With r²SCAN, we obtain for CuSc3Zn2 (Cmmm) a reflectance at 450 nm of 43 %, a reflectance at 550 nm of 44 %, a reflectance at 633 nm of 45 % and a reflectance at 650 nm of 46 %. With r²SCAN, we obtain for MnRh2Ir (P4/mmm) a reflectance at 450 nm of 69 %, a reflectance at 550 nm of 70 %, a reflectance at 633 nm of 73 % and a reflectance at 650 nm of 73 %. Calculations on Sr2Au7In2 (C2/m) with r²SCAN yield a reflectance at 450 nm of 58 %, a reflectance at 550 nm of 68 %, a reflectance at 633 nm of 69 % and a reflectance at 650 nm of 69 %. Calculations on IrAuZn2 (P4/mmm) with r²SCAN yield a reflectance at 450 nm of 49 %, a reflectance at 550 nm of 52 %, a reflectance at 633 nm of 50 % and a reflectance at 650 nm of 50 %. Calculations on Ga3NiSc3 (C2/m) with r²SCAN yield a reflectance at 450 nm of 44 %, a reflectance at 550 nm of 50 %, a reflectance at 633 nm of 50 % and a reflectance at 650 nm of 51 %. Calculations on In3Rh (Pnma) with r²SCAN yield a reflectance at 450 nm of 54 %, a reflectance at 550 nm of 56 %, a reflectance at 633 nm of 56 % and a reflectance at 650 nm of 56 %. With r²SCAN, we obtain for Ba2In2Zn15 (R-3m) a reflectance at 450 nm of 76 %, a reflectance at 550 nm of 74 %, a reflectance at 633 nm of 73 % and a reflectance at 650 nm of 73 %. Calculations on CuAg4S2 (R-3m) with r²SCAN yield a reflectance at 450 nm of 28 %, a reflectance at 550 nm of 33 %, a reflectance at 633 nm of 31 % and a reflectance at 650 nm of 30 %.